LiAlP2S6 (C2/c), electrons by HSE06 + spin-orbit coupling => S (600 K, doping 1e+18 cm⁻³) -684 μV K⁻¹, S (600 K, doping 1e+19 cm⁻³) -485 μV K⁻¹, S (600 K, doping 1e+20 cm⁻³) -287 μV K⁻¹, S (600 K, doping 1e+21 cm⁻³) -94 μV K⁻¹